| Crystal | Symmetry | Functional | Result |
|---|---|---|---|
| AlBP$_{2}$ | Cm, monoclinic | DFT-PBEsol | unit-cell volume (24 atoms) 397.3 Å³ |
| magnesium indium telluride | R$\bar{3}$m, rhombohedral | r2SCAN+rVV10 | unit-cell volume (hexagonal axes, 21 atoms) 717.4 Å³ |
| LaZrCo$_{2}$Sn$_{2}$ | P$\bar{3}$m1, trigonal | MACE-MPA-0 (machine-learned potential) | unit-cell volume (Z = 1) 128.2 Å³ |
| silver(II) sulphate | P$\bar{1}$, triclinic | DFT-r2SCAN | unit-cell volume (Z = 2) 164.6 Å³ |